DFT results

| Compound | Method | Remark | Result |
|---|---|---|---|
| cubic TmMg(100) on top of hexagonal indium(III) selenide (10-10) | r2SCAN+rVV10 | this method failed a lab check: work of separation | work of separation per unit area 3.33 J/m^2 |
| cubic barium oxide (100) on top of orthorhombic barium titanate (100), coincidence cell 3 | r2SCAN+rVV10 | - | work of separation per unit area 2.38 J/m^2; shortest interfacial contact distance 1.89 Å; interface dipole -3.18 eV |
| cubic Mg3NF3(100) on top of tetragonal Ba2ZrO4(001) | r2SCAN+rVV10 | - | work of separation per unit area 2.20 J/m^2; shortest interfacial contact distance 1.96 Å; interface dipole 0.60 eV |
| hexagonal lithium niobite (0001) on top of orthorhombic SrCaSn(001) | r2SCAN+rVV10 | - | work of separation per unit area 0.90 J/m^2; shortest interfacial contact distance 2.53 Å |
| C2/c SrAl4O7(100) on I-42d MgGeP2(001) | r2SCAN+rVV10 | - | work of separation per unit area 1.04 J/m^2; shortest interfacial contact distance 1.82 Å; interface dipole -1.61 eV |
| hexagonal Pt2Ge(10-10) on top of tetragonal iron palladium (100) | r2SCAN+rVV10 | - | work of separation per unit area 3.74 J/m^2; shortest interfacial contact distance 2.52 Å; contact potential difference Φ(Pt2Ge) − Φ(FePd) 1.12 eV |
| Ibam Ba2ZnBi2(011) on P63/m Si3N4(11-20) | r2SCAN+rVV10 | - | work of separation per unit area 1.85 J/m^2; shortest interfacial contact distance 2.02 Å; interface dipole -2.10 eV |
| Fm-3m Ag(111) on Pnma NaMgF3(101) | r2SCAN+rVV10 | this method failed a lab check: work of separation | work of separation per unit area 0.464 J/m^2 |
| Pnma MoO3(100) on F-43m GaAs(110) | r2SCAN+rVV10 | - | work of separation per unit area 0.411 J/m^2; shortest interfacial contact distance 2.01 Å; interface dipole 1.23 eV |
| tungsten(110)/thorium dioxide (110) interface | r2SCAN+rVV10 | this method failed a lab check: a work of adhesion's change between two substrates | interface separation energy 1.59 J/m^2; work of adhesion (lesser of the work of separation and twice the metal surface energy) 1.59 J/m^2; contact angle (CA) 126 deg |
| Pm-3m RuAl(111) on P63/mmc Nb2GaC(0001) | r2SCAN+rVV10 | - | work of separation per unit area 5.25 J/m^2; shortest interfacial contact distance 2.30 Å; contact potential difference Φ(RuAl) − Φ(Nb2GaC) -0.40 eV |
| titanium dioxide (101) (I4_1/amd) on top of cubic indium phosphide (110) | r2SCAN+rVV10 | - | work of separation per unit area 0.181 J/m^2; shortest interfacial contact distance 1.63 Å; interface dipole 0.907 eV |
| orthorhombic palladium disulfide (001) on top of cubic cesium lead chloride (100) | r2SCAN+rVV10 | - | work of separation per unit area 0.34 J/m^2; shortest interfacial contact distance 3.36 Å; interface dipole -0.07 eV |
| I4/mcm Zr2Ni(110) on Fm-3m Be2C(111) | r2SCAN+rVV10 | this method failed a lab check: work of separation | work of separation per unit area 2.34 J/m^2 |
| gallium selenide (0001) (P6_3/mmc) on top of orthorhombic AlGaN2(110) [wurtzite (10-10)] | r2SCAN+rVV10 | - | work of separation per unit area 0.38 J/m^2; shortest interfacial contact distance 3.27 Å; interface dipole -0.31 eV |
| orthorhombic yttrium fluoride (101) on top of indium monoselenide (0001) (P6_3/mmc) | r2SCAN+rVV10 | - | work of separation per unit area 0.31 J/m^2; shortest interfacial contact distance 2.86 Å; interface dipole 0.31 eV |
| cubic Pd16S7(110) on top of cubic tin telluride (110) | r2SCAN+rVV10 | this method failed a lab check: work of separation | work of separation per unit area 1.78 J/m^2 |
| cubic scandium trialuminide (110) on top of hexagonal YGa2(10-11) | r2SCAN+rVV10 | - | work of separation per unit area 1.97 J/m^2; shortest interfacial contact distance 2.53 Å; contact potential difference Φ(ScAl3) − Φ(YGa2) -0.568 eV |
| P42/mnm TiO2(110) on F-43m SiC(110) | r2SCAN+rVV10 | - | work of separation per unit area 1.84 J/m^2; shortest interfacial contact distance 1.45 Å; interface dipole -0.0747 eV |
| cubic PrMg(100) on top of cubic barium sulfide (100) | r2SCAN+rVV10 | this method failed a lab check: work of separation | work of separation per unit area 0.738 J/m^2 |
| Fm-3m AcH2(110) on F-43m ZnSe(110) | r2SCAN+rVV10 | this method failed a lab check: work of separation | work of separation per unit area 1.11 J/m^2 |
| tetragonal Ir3Si(001) on top of cubic calcium fluoride (110) | r2SCAN+rVV10 | this method failed a lab check: work of separation | work of separation per unit area 0.67 J/m^2 |
| cubic hafnium oxide (111) on top of trigonal barium zincate (0001) | r2SCAN+rVV10 | - | work of separation per unit area 1.45 J/m^2; shortest interfacial contact distance 1.89 Å; interface dipole 0.36 eV |
| P6/mmm NdGa2(0001) on Fm-3m Cu(111) | r2SCAN+rVV10 | - | work of separation per unit area 2.77 J/m^2; shortest interfacial contact distance 2.55 Å; contact potential difference Φ(NdGa2) − Φ(Cu) -0.870 eV |